Computed values

Calculations on monoclinic Zn4MnTe5 [No. 8] with r2SCAN+rVV10 yield a me* (8° from [100]) of 0.80 m_e, a me*[010] of 1.5 m_e and an electron mass 8° off the ab-plane normal of 3.6 m_e. Calculations on orthorhombic RaBeH4 [No. 40] with r2SCAN shifted to the HSE06 gap yield an energy at which direct absorption first reaches 1 per micrometre of 4.82 eV, a computed absorption edge offset above Eg of 0.09 eV, an energy at which direct absorption first reaches 10 per micrometre of 5.37 eV, a direct contribution to the absorption coefficient at 589 nm of 0.00 per μm and a theoretical maximum power conversion efficiency of a 0.5 μm thick solar cell from direct absorption of 0.0 %. With r²SCAN, we obtain for tetragonal V3Ir2Pt [No. 123] a maximum sphere-projected spin moment of 0.60 μ_B. Calculations on Hf2Nb2Zn [I4/mmm] with r²SCAN yield an absorption cross section per unit volume of a small sphere in water from 400 to 700 nm of 13 μm²/μm³ and an absorption cross section per unit volume of a small sphere in water from 700 to 1350 nm of 5.1 μm²/μm³. Calculations on orthorhombic Sc5Co5Ga [No. 63] with r²SCAN yield a Sc 3d partial density of states at the Fermi level per eV per Sc atom of 0.54, a Co 3d partial density of states at the Fermi level per eV per Co atom of 0.50, a Ga 4s partial density of states at the Fermi level per eV per Ga atom of 0.024 and a Ga 4p partial density of states at the Fermi level per eV per Ga atom of 0.50. Calculations on free carriers (electrons) in monoclinic Ba2TeO5 [No. 15] with r2SCAN with spin–orbit coupling yield a Seebeck coefficient at 900 K and a carrier concentration of 1e+18 cm⁻³ of -574 uV/K, a Seebeck coefficient at 900 K and a carrier concentration of 1e+19 cm⁻³ of -376 uV/K, a Seebeck coefficient at 900 K and a carrier concentration of 1e+20 cm⁻³ of -191 uV/K and a Seebeck coefficient at 900 K and a carrier concentration of 1e+21 cm⁻³ of -62 uV/K. With r²SCAN, we obtain for trigonal AgZnGaF6 [No. 163] a highest lattice vibrational frequency of 534 cm-1, a maximum longitudinal phonon frequency at the Gamma point of 534 cm-1, a centroid of the phonon DOS of 258 cm-1, a Debye temperature ΘD based on the mean phonon frequency ⟨ω⟩ of 495 K, a max. phononic bandgap width of 22 cm-1 and a ZPVE of 48.0 meV atom⁻¹. Calculations on trigonal Cs3NaAg2H6 [No. 164] with r²SCAN yield an E_above_hull of 29 meV atom⁻¹, an E_coh of 2.07 eV/atom and a theoretical density of 3.75 g/cm3. With r2SCAN+rVV10, we obtain for tetragonal Sr2Ca2Sb2S [No. 139] an electron effective mass in the ab plane of 0.23 m_e and an electron effective mass along [001] of 1.0 m_e. With r2SCAN with HSE06 band edges, we obtain for a S-site vacancy in orthorhombic SrYAgS3 [No. 62] (growth environment most conducive to this defect, lattice site 4c (0.12, 0.25, 0.87)) (remark: further charges may be stable) an E_form (EF at midgap) of 1.91 eV. Calculations on Tl2VF6 [Immm] with r2SCAN+U (remark: elastically unstable) yield a C44 of 6.2 GPa, a C55 of 6.0 GPa and a C66 of -5.1 GPa. Calculations on C at the O position in rhombohedral RbSmO2 [No. 166] with HSE (remark: further charges may be stable; 4f levels left out) yield a (+4/0) transition level above the valence band of 2.51 eV, a (+4/0) transition level below the conduction band of 2.42 eV, a (0/-1) acceptor level above the valence band of 3.34 eV, a (0/-1) acceptor level below the conduction band of 1.59 eV, a (-1/-2) double acceptor level above the valence band of 3.95 eV and a (-1/-2) double acceptor level below the conduction band of 0.98 eV. Calculations on hexagonal Mg6PdGa2 [No. 189] with r²SCAN (remark: metallic, and in good metals electrons carry most of the heat) yield a K/G of 1.88, a longitudinal wave speed cL of 4.99 km/s, a transverse sound velocity of 2.79 km/s, a mean sound velocity vm of 3.10 km/s, a Debye temperature of 346 K and a minimum lattice thermal conductivity of 0.82 W/m·K. With r²SCAN, we obtain for orthorhombic Co2AgNi6Cu6 [No. 42] an average distance between Ag and its 12 nearest neighbours of 2.615 Å. With an optimally tuned hybrid (PBE-based), we obtain for Ba2YTaO6 [I4/m] a tuned short-range Fock exchange fraction α of 24.8 % and a mean-square spread of the Wannier orbital chosen for optimal tuning of 1.60 Å². Calculations on Nd on Zn's site in Zn2Sn2AsP3 [C2] (in the growth that favours it most) with r2SCAN with HSE06 band edges yield an E_form (EF at midgap) of 2.35 eV.